DFT results

Formula & Space group & Functional & Static bulk modulus [GPa] & Isobaric heat capacity at room temperature [J/(mol K)] & Specific heat capacity at room temperature [J g⁻¹ K⁻¹] & measured \\
\hline
alpha-V2O5 & Pmmn, no. 59 & r²SCAN+rVV10 & 48 & 125.3 & 0.689 & bulk modulus = 50 GPa, heat capacity = 130 J/(mol K) (298 K) \\